First-principles data

r2SCAN run on HfGeAs (space group P4/nmm) finished: CIELAB lightness = 74, a* = -3, b* = -1, C*_ab = 3
r2SCAN run on tetragonal Y₂HfN₃ (space group I4/mmm) finished: CIELAB lightness = 35, a* = 44, b* = -18, C*_ab = 48
r2SCAN run on tetragonal BaSrCa₂Pd (space group P4/mmm) finished: CIELAB lightness = 77, a* = -1, b* = 2, C*_ab = 2
r2SCAN run on hexagonal CaNi₂Sn (space group P6₃/mmc) finished: CIELAB lightness = 73, a* = -4, b* = 0.00, C*_ab = 4
r2SCAN run on monoclinic Ca₃Ir₂B (space group C2/c) finished: CIELAB lightness = 72, a* = 1, b* = 3, C*_ab = 3
r2SCAN run on CaCuAlSi2 (space group I-4m2) finished: CIELAB lightness = 75, a* = 0.00, b* = -6, C*_ab = 6
r2SCAN run on TaPd9Zn2 (space group P4/mmm) finished: CIELAB lightness = 85, a* = -3, b* = 4, C*_ab = 5
r2SCAN run on rhombohedral Sr₃Rh₇P₂ (space group R-3m) finished: CIELAB lightness = 78, a* = 7, b* = 4, C*_ab = 8
r2SCAN run on hexagonal La₆NiAl₂ (space group P-62m) finished: CIELAB lightness = 85, a* = 2, b* = 3, C*_ab = 3
r2SCAN run on LaNiRu (space group Imma) finished: CIELAB lightness = 80, a* = 2, b* = 2, C*_ab = 3
r2SCAN run on Ca5MgZn4 (space group P4/mmm) finished: CIELAB lightness = 80, a* = 0.00, b* = 0.00, C*_ab = 1
r2SCAN run on tetragonal Ni₅GeB (space group P4/mmm) finished: CIELAB lightness = 83, a* = -2, b* = 3, C*_ab = 4
r2SCAN run on monoclinic La₂RhSn₃ (space group Cm) finished: CIELAB lightness = 77, a* = 3, b* = 2, C*_ab = 3
r2SCAN run on tetragonal Zr₂Pd₉Ag (space group P4/mmm) finished: CIELAB lightness = 84, a* = -7, b* = 3, C*_ab = 7
r2SCAN+rVV10 run on Sr2Ag2BiAs (space group P-6m2) finished: CIELAB lightness = 75, a* = -4, b* = -5, C*_ab = 7
r2SCAN run on Hf2Ga2Al (space group C2/m) finished: CIELAB lightness = 76, a* = 1, b* = 3, C*_ab = 3
r2SCAN run on HfPdGa (space group P-62c) finished: CIELAB lightness = 79, a* = -2, b* = 3, C*_ab = 3
r2SCAN+rVV10 run on tetragonal PbTe₃ (space group I4/mmm) finished: CIELAB lightness = 89, a* = -3, b* = -4, C*_ab = 4
r2SCAN run on tetragonal MgRuAl (space group I4mm) finished: CIELAB lightness = 71, a* = 1, b* = -4, C*_ab = 5
r2SCAN run on hexagonal Ni₃Al₉Si (space group P6₃/mmc) finished: CIELAB lightness = 89, a* = 0.00, b* = 2, C*_ab = 2
r2SCAN run on BaSrPtAg (space group Amm2) finished: CIELAB lightness = 69, a* = 2, b* = -4, C*_ab = 5
r2SCAN run on TiTaMnCo (space group P4mm) finished: CIELAB lightness = 79, a* = 1, b* = -3, C*_ab = 3
r2SCAN run on monoclinic Ni₈Si₂P (space group C2/m) finished: CIELAB lightness = 78, a* = -1, b* = 3, C*_ab = 3
r2SCAN run on NaCl-type rhodium monohydride finished: CIELAB lightness = 85, a* = -3, b* = 15, C*_ab = 15